Simulation summary

Sc6HfAl (P4/mmm, tetragonal) by DFT-r2SCAN -> TCW 40 K
Fe4OF7 (P21, monoclinic) by r2SCAN+U -> TCW -359 K
Sc4HfAl2 (R-3m, rhombohedral) by DFT-r2SCAN -> TCW 88 K, magnon band width 327 meV
paraelectric hexagonal yttrium manganite (P63/mmc, hexagonal) by r2SCAN+U -> TCW -23 K [lab value: YMnO3 (hexagonal, P63cm): Curie-Weiss temperature -602 K (single crystal, after strong-gravity treatment at 400 C, SQUID magnetometry)]